DFT results

At the r2SCAN meta-GGA level, PuNi3-type YIr3 (species: O2) shows a −ΔE_rxn for O2 uptake of 9.42 eV per molecule and a relative mass taken up as O2 in the first step of 3.6 %.